Simulation summary

Task: estimate the the RPA on the volume (on r²SCAN's orbitals) result for TlO(OH) in Pmn21.
Answer: volume in the random-phase approximation 11.24 Å3/atom

Task: estimate the the RPA on the volume (on r²SCAN's orbitals) result for CaRh2Ge2 in I4/mmm.
Answer: volume in the random-phase approximation 17.70 Å3/atom